Simulation summary

crystal & symmetry & case & theory & remark & result & observed \\
\hline
Rh1 Sc6 Sn2 & P$\bar{6}$2m & - & DFT (r2SCAN) & - & bulk modulus B 79 GPa & - \\
Te1 Zn1 & F$\bar{4}$3m & - & a photovoltaic cell's simulation (drift-diffusion, with HSE06's gap and AMSET on r2SCAN's bands) & - & monochromatic cell efficiency η at 520 nm 61.4 %; PV cell fill factor under monochromatic laser light at 520 nm 87 %; zero-bias spectral responsivity (SR) at a laser wavelength of 520 nm 411 mA/W; V$_{oc}$ under 520 nm laser irradiation 1.72 V & - \\
SrGaAlTe4 & P4/nbm & at 600 K & r2SCAN+rVV10 & - & frequency at 50% cumulative lattice thermal conductivity 32 cm^-1; frequency at 90% cumulative lattice thermal conductivity 80 cm^-1 & - \\
YbB6 & Pm-3m & - & DFT (r2SCAN) & - & abs. cross section per particle volume (small sphere in water, 400–700 nm) 5.0 μm²/μm³; abs. cross section per particle volume (small sphere in water, 700–1350 nm) 10 μm²/μm³ & - \\
C2/m Gd3BiO3(100) on Fm-3m BaO(100) & - & - & r2SCAN+rVV10 with HSE06 band edges & 4f levels left out & VBM of Gd$_{3}$BiO$_{3}$ relative to BaO 3.92 eV; CBM of Gd$_{3}$BiO$_{3}$ relative to BaO 1.31 eV & - \\
As1 Br1 Cd2 & I$\bar{4}$2d & - & r2SCAN+rVV10 & - & volumetric mass density 5.15 g/cm^3; energy above the convex hull of competing phases 48 meV atom⁻¹; cohesive energy 2.24 eV/atom & - \\
Ca2 Ga1 Ir1 O6 & P2$_{1}$/c & - & DFT (r2SCAN) & may be too low, without LO-TO splitting & high-frequency edge of the phonon DOS 755 cm^-1 & - \\
Al1 P1 & P4$_{2}$/mnm & (100)-plane biaxial strain: +1.5% & DFT (r2SCAN) & - & ε$_{s}$ 9.5 & unstrained Al1 P1 (zincblende, F-43m): static permittivity 9.8 (298 K) \\
C$_{17}$H$_{15}$ClO$_{5}$ & P$\bar{1}$ & - & r2SCAN+rVV10 & - & electron DOS effective mass 6.1 m_e; effective density of states for electrons at T = 300 K 3.8e+20 per cm³; splitting between the lowest and second-lowest conduction bands 0.28 eV; valence band DOS mass 16 m_e; N$_{V}$ (300 K) 1.6e+21 per cm³; splitting of the top two valence bands 0.00 eV & - \\
Co1 Zn2 & I4$_{1}$/amd & - & r2SCAN, with independent particles & - & film extinction coefficient at 248 nm 2.93; index of refraction of the film at 248 nm 1.67 & - \\
Ca16 Mg12 Zn1 & Cm & - & DFT (r2SCAN) & - & Bader volume averaged over Ca sites 20.5 Å3; Bader volume averaged over Mg sites 46.6 Å3; Bader volume averaged over Zn sites 50.6 Å3 & - \\
Ge1 Hf2 Pt2 Sn1 & Pmn2$_{1}$ & - & r2SCAN+rVV10 & - & shear modulus of elasticity 69 GPa; Young's modulus E 182 GPa & - \\
Li1 Na1 Nb2 Te4 & P$\bar{3}$m1 & lattice fixed to that of NaLiNb$_{2}$Se$_{4}$ & PBEsol+DMFT & - & long-time d-shell moment in the paramagnet (maximum over sites) 0.022 μB; maximum instantaneous local moment of a d shell 1.734 μB & - \\
In2 Pd8 Sn1 & C2/m & - & DFT (r2SCAN) & - & real part of the dielectric constant at a wavelength of 633 nm -6.4; imaginary part of the dielectric function at 633 nm 15 & - \\
Zr13Co2 & P-1 & - & DFT (r2SCAN) & - & shear modulus of elasticity 25.9 GPa; Young's modulus E 71.2 GPa; Poisson's ratio (μ) 0.38; volumetric mass density 6.66 g/cm^3; bulk modulus under hydrostatic loading 95.6 GPa; universal anisotropy index A^U 0.68 & - \\
Y8ON & C2 & -1.5% biaxial strain in the (010) plane & vdW-DF2 & - & N(E) within ~0.2 eV of E$_{F}$ 1.233 states/eV per atom & - \\
Ca2Ir2Zn3 & C2/m & 193Ir Mössbauer spectrum & DFT (r2SCAN) & - & isomeric shift of iridium referred to Ir metal 0.73 mm/s & - \\
Co1 Fe1 Hf1 Ta1 & F$\bar{4}$3m & - & DFT (r2SCAN) & - & Bader volume averaged over Hf sites 13.1 Å3; Bader volume averaged over Ta sites 15.9 Å3; Bader volume averaged over Fe sites 15.7 Å3; Bader volume averaged over Co sites 15.4 Å3 & - \\
Al1 Ni2 Y1 & Pmmn & - & DFT (r2SCAN) & - & zz component of the Y electric-field-gradient tensor in its principal axis system -7.05 ×10²¹ V/m²; asymmetry parameter of the electric field gradient at Y 0.46; zz component of the Ni electric-field-gradient tensor in its principal axis system 4.57 ×10²¹ V/m²; asymmetry parameter of the electric field gradient at Ni 0.25; magnitude of the Ni quadrupole coupling constant 17.9 MHz; highest NQR transition frequency for Ni 9.04 MHz & - \\
Ni3 Pt1 Zn4 & Pmmm & - & DFT (r2SCAN) & - & width of the energy range where the principal components of Re ε differ in sign 0.00 eV; mean imaginary dielectric constant ε₂ due to interband transitions at wavelengths of 800 to 2500 nm 20 & - \\
F8 In1 Pd2 & C2/m & - & r2SCAN+rVV10 & - & calculated electronic band gap 0.00 eV & - \\
B1 SrTe & - & - & r2SCAN+rVV10 and r2SCAN & - & effective LO phonon energy ħω_LO 21 meV & - \\
Ca1 Pd1 Pt2 Si2 & P$\bar{3}$m1 & - & DFT (r2SCAN) & - & mean atomic volume 17.4 Å^3/atom & - \\
La2RhPtZn4 & Amm2 & - & DFT (r2SCAN) & - & elastic stiffness C44 26.0 GPa; elastic stiffness C55 32.6 GPa; elastic stiffness C66 60.1 GPa & - \\